{"formula": "Zn3Ga2", "sg": "P-3m1", "xc": "PBEsol", "remark": "without LO-TO splitting", "highest-frequency Γ mode without LO–TO splitting [cm⁻¹]": 183}
{"formula": "Ba2Mg3Zn2", "sg": "C2/m", "xc": "r2SCAN", "per-atom electron population of the occupied Ba(5p) states": 6.0, "occupied Ba 5p band center relative to the Fermi level [eV]": -14.14, "per-atom electron population of the occupied Zn(3d) states": 10, "occupied Zn 3d band center relative to the Fermi level [eV]": -7.27}
{"formula": "LaAg2F11", "sg": "Ibam", "xc": "r2SCAN shifted to the HSE06 gap", "theoretical E_onset − Eg [eV]": 0.23, "lowest photon energy with direct absorption coefficient α_dir ≥ 10 μm⁻¹ [eV]": 3.78, "α_dir(589 nm) [per μm]": 0.76, "limiting efficiency of a 0.5-micrometre-thick solar cell based on the direct absorption spectrum [%]": 13.4}
{"formula": "KDy(CO3)2", "sg": "C2/c", "xc": "r2SCAN", "conduction-band Fröhlich electron–phonon coupling constant": 4.82, "polaron binding energy E_pol (electron) [meV]": 263, "polaron-renormalized electron effective mass [m_e]": 4.8, "valence-band Fröhlich constant": 8.38, "effective longitudinal optical phonon frequency [meV]": 52}
{"formula": "Ba3MgGa3", "sg": "P63/mmc", "xc": "r2SCAN", "volume per atom [Å^3/atom]": 34}
{"formula": "NaLiPb2Br6", "sg": "R3", "xc": "r2SCAN+rVV10", "largest phonon frequency in the Brillouin zone [cm⁻¹]": 238, "frequency of the highest longitudinal optical (LO) mode at the Γ point [cm⁻¹]": 238, "DOS-weighted average phonon frequency ωav [cm⁻¹]": 100, "Debye temperature from the mean lattice vibrational frequency [K]": 192, "largest frequency gap in the phonon band structure [cm⁻¹]": 27, "zero-point energy [meV per atom]": 18.6}
{"formula": "Hf2MnGe2", "sg": "C2/m", "xc": "r2SCAN", "ΔEf [eV per atom]": -0.6}
{"formula": "Ta3Rh2PtAl2Sb", "sg": "I-4m2", "xc": "r2SCANh", "ΔEf [eV per atom]": -0.7}
{"formula": "α-CdP2", "xc": "HSE06", "p-type Fermi surface complexity factor calculated with the HSE06 hybrid functional": 2.2, "mh* in the lightest direction (HSE06) [m_e]": 0.49, "HSE06-calculated hole mass mh along the highest-mass direction [m_e]": 1.30, "minimum vertical separation between the two highest valence bands near the VBM (HSE06) [eV]": 0.07, "assured hole Fermi surface complexity factor (HSE06)": 2.2, "assured hole density-of-states effective mass (HSE06) [m_e]": 1.05}
{"formula": "wurtzite LaN", "sg": "P63mc", "xc": "r2SCAN", "remark": "signs depend on the cell's orientation", "frequency-doubling coefficient d33 [pm/V]": 34.7, "frequency-doubling coefficient d31 [pm/V]": -13.9}
{"formula": "Ti5CuZn4", "sg": "Pmma", "xc": "r2SCAN", "ΔEf [eV per atom]": -0.2}
{"formula": "ordered CuIn0.5Ga0.5Te2", "sg": "I-4", "xc": "r2SCAN", "ρ_calc [g/cm^3]": 5.93, "energy above the convex hull of competing phases [meV per atom]": 4, "cohesive energy of the solid [eV per atom]": 3.11}